| formula | space group | case | functional | remark | result | experimental value |
|---|---|---|---|---|---|---|
| AlAg | P6̄m2 | - | r²SCAN | - | interband ε2 (0.5 eV) 32; interband ε2 (0.75 eV) 31; interband ε2 (1 eV) 46; interband ε2 (1.25 eV) 44; interband ε2 (1.5 eV) 42; interband ε2 (2 eV) 36 | - |
| CoGaGe | P4/nmm | - | HSE | - | net moment 0.3 μB per atom | - |
| AuKF₄ | I4/mcm | electrons | HSE06 + spin-orbit coupling | - | highest power factor over relaxation time (300 K) 12 ×10¹⁰ W/(m K² s); highest power factor over relaxation time (600 K) 14 ×10¹⁰ W/(m K² s); highest power factor over relaxation time (900 K) 12 ×10¹⁰ W/(m K² s) | - |
| Cs2Li2NpS4 | C2/m | - | HSE | - | computed band gap 2.7 eV | - |
| Li₈OBr₃Cl₃ | R3̄m | - | r²SCAN | - | field gradient Vzz (O) -0.40 ×10²¹ V/m²; field gradient's asymmetry (O) 0.00; quadrupole coupling size (O) 0.245 MHz; highest NQR line (O) 0.074 MHz; field gradient Vzz (Br) 8.00 ×10²¹ V/m²; field gradient's asymmetry (Br) 0.06 | - |
| tetragonal AgGaSe₂(101) covered by tetragonal CdSiAs₂(101), fit 2 | - | - | r2SCAN+rVV10 with dielectric-dependent hybrid r2SCAN band edges | this method missed its lab check | valence offset (film less substrate) 0.86 eV; conduction offset (film less substrate) 0.80 eV | - |
| AlGa₃Rh₄La₂ | P4̄m2 | - | r²SCAN | - | interband ε2 (0.5 eV) 59; interband ε2 (0.75 eV) 52; interband ε2 (1 eV) 38; interband ε2 (1.25 eV) 30; interband ε2 (1.5 eV) 26; interband ε2 (2 eV) 19 | - |
| rock-salt MgSe | Fm-3m | - | r2SCAN+rVV10 | - | computed least direct gap 3.47 eV | MgSe (zinc blende, F-43m): band gap 4.05 eV (300 K) |
| GaCa₂IO₆ | R3 | - | LC-ωPBE | - | volume 15 Å³ per atom | - |
| ZnCdTeSe | R3m | - | r2SCAN + spin-orbit coupling | - | undoped conductivity over relaxation time (a, 600 K) 0.00018 ×10¹⁸ per Ω m s; undoped conductivity over relaxation time (a, 900 K) 0.0083 ×10¹⁸ per Ω m s; undoped conductivity over relaxation time (c, 600 K) 0.00016 ×10¹⁸ per Ω m s; undoped conductivity over relaxation time (c, 900 K) 0.0079 ×10¹⁸ per Ω m s | - |
| PtTeCl | P4₂/mmc | - | r2SCAN+rVV10 | - | permittivity at 633 nm (ε1) 3.3; permittivity at 633 nm (ε2) 1.7 | - |
| ordered PtSe₀.₂₅S₀.₇₅ | P4̄m2 | - | r2SCAN + spin-orbit coupling | The undoped crystal's own electrons and holes change the coefficient by 10 μV/K or more up to 10¹⁸ per cm³ at 600 K and up to 10¹⁹ at 900 K, and the second set's often at heavier doping and lower temperature too. Those values hang on the gap, and on giving electrons and holes the same relaxation time. r2SCAN usually makes a gap too narrow. HSE06 gives these bands a gap of 1.44 eV | undoped conductivity over relaxation time (300 K) 6.4e-05 ×10¹⁸ per Ω m s; undoped conductivity over relaxation time (600 K) 0.033 ×10¹⁸ per Ω m s; undoped conductivity over relaxation time (900 K) 0.39 ×10¹⁸ per Ω m s | - |
| ZrKCs₂OCl₅ | I4mm | - | r²SCAN | doubtful | hole mass (harmonic mean over directions) 2.067 m_e | - |
| IrRh₃La₂Ge₄ | P4̄m2 | - | r²SCAN | - | volume 19 Å³ per atom | - |
| AlP | F4̄3m | at the lattice parameters of AlAs | AM05 | - | hole mass (harmonic mean over directions) 0.313 m_e | - |
| AuAgY₂O₄ | P6̄m2 | - | r²SCAN | - | powder d 0.38 pm/V; largest d with pump and harmonic polarised alike 0.55 pm/V; Miller ratio 0.007 pm/V | - |